PET-OMat corrected by r2SCAN+rVV10, by classical dynamics gives Na3ErCl6 [Fddd, no. 70] (element: Na, temperature: 600, vacancies: 0) a log₁₀ D*_Na (600 K, perfect crystal, MD with DFT-corrected potential, value or upper limit) of -5.66 cm²/s, a log₁₀ Na-ion conductivity (or upper bound) of the defect-free crystal at 600 K from MD with a DFT-corrected potential of -0.80 S/cm and a Na diffusion activation energy Ea (pristine crystal, MD with a DFT-corrected MLIP) of 0.47 eV.